Simulation summary

When Ga2Sr5N4 [Cmce, no. 64] (calculated at 300 K) is calculated with r²SCAN, the lattice thermal conductivity along the a axis is 2.9 W/m·K, the LTC along the b-axis is 3.1 W/m·K and the c-axis lattice thermal conductivity is 1.8 W/m·K.
We ran r²SCAN on TaSrO3 [Pnma, no. 62] and found that its ⟨V_Bader⟩(Sr) is 16.3 Å3, its ⟨V_Bader⟩(Ta) is 9.9 Å3 and its ⟨V_Bader⟩(O) is 13.0 Å3.
When Co3TeO6 (tricobalt tellurate) [C2/c, no. 15] is calculated with r2SCAN+U, the magnetic moment per atom is 0.00 Bohr magnetons per atom.
We ran r²SCAN on TaNbSi3C5 [P3m1] (at 4.5 GPa) (remark: doubtful: the average over energy may be far from the value at the Fermi level itself, and can even change the other way) and found that its electronic density of states near the Fermi level (within about 0.2 eV) is 0.315 states/eV per atom.
We ran r²SCAN on La3Si2O8F [C2/c, no. 15] and found that its electron eff. mass (7° off the (100) normal) is 3.6 m₀, its electron mass 7° off the c-axis is 5.3 m₀ and its electron effective mass along the b axis is 9.9 m₀.
We ran TASK on Ga2MgSe3Te [P1, no. 1] (uniaxial [010] strain of +1.5%) and found that its theoretical minimum direct energy gap is 3.115 eV.
We ran r2SCAN+rVV10 on LiSc2PaSe6 [R3] and found that its atomic volume is 25.1 Å³/atom.
When WTi5C3 [P3m1, no. 156] is calculated with MACE-MPA-0 (machine-learned potential) (remark: without LO-TO splitting), the highest-frequency Γ mode without LO–TO splitting is 573 cm^-1.
When Pt2CaGeSi [P4/nmm, no. 129] is calculated with r²SCAN, the formation energy is -0.93 eV per atom.
We ran r²SCAN on LaGeO2Br [I4mm, no. 107] and found that its formation energy is -2.39 eV per atom.
We ran r²SCAN on GdCo3B2 [P6/mmm] (remark: without LO-TO splitting) and found that its highest-frequency Γ mode without LO–TO splitting is 594 cm^-1.
When ZnIr2B2 [I4/mmm, no. 139] is calculated with r²SCAN, the bulk modulus is 247 GPa.